{"formula": "NaLiBeGeSe4", "sg": "#82", "xc": "AM05", "remark": "doubtful: the cell and its end members may not have kept one structure", "Na2BeGeSe4–Li2BeGeSe4 mixing energy (I-4 endmembers as reference) [meV/atom]": 10.11}